Simulation summary

r2SCAN+rVV10 gives HfS2 (No. 166) a cohesive energy E_c including the spin-orbit interaction of 5.95 eV/atom. r2SCAN+rVV10 predicts that TaClF8 (No. 54) has a cohesive energy E_c including the spin-orbit interaction of 4.02 eV/atom. r2SCAN predicts that Hf2(PO4)2(SO4) (No. 9) has a cohesive energy E_c including the spin-orbit interaction of 6.02 eV/atom.